When Cs₄ClBr₃ (No. 221) is calculated with r²SCAN+SOC, the unit cell volume is 380.6 Å³ and the number of formula units Z is 1. When LiAgSe (No. 67) is calculated with r2SCAN meta-GGA, the unit cell volume (12 atoms) is 259.2 Å³ and the volume per atom is 21.60 Å³. We ran r²SCAN+SOC on Sc₂TeSe₃ (No. 1) and found that its unit cell volume is 314.9 Å³, its number of formula units Z is 2 and its volume per atom is 26.24 Å³. We ran rev-vdW-DF2 on YBiTe₃ (No. 160) and found that its unit cell volume (hexagonal axes, 15 atoms) is 513.9 Å³ and its volume per atom is 34.26 Å³. We ran r2SCAN meta-GGA on Mg2Ge2P3Sb (C2) and found that its unit cell volume is 384.3 Å³ and its number of atoms in the cell is 16. When Fe₄WO₉ (No. 2) is calculated with r²SCAN+U, the unit cell volume is 299.6 Å³ and the number of atoms in the cell is 28. We ran r²SCAN+rVV10 on Hg₇SnP₄Br₆ (No. 198) and found that its unit cell volume (Z = 4) is 1969 Å³. When Tl₂Hf₇N₆ (No. 166) is calculated with r2SCAN meta-GGA, the unit cell volume (hexagonal axes) is 636.8 Å³ and the number of formula units Z is 3.